DFT results

Compound & Space group & System & Method & Highest power factor over relaxation time (with a coefficient of at least 100 microvolt per K, 300 K) [×10¹⁰ W/(m K² s)] \\
\hline
monoclinic TiZr2Pb3O9 & Cm & holes & r²SCAN with spin–orbit coupling & 10 \\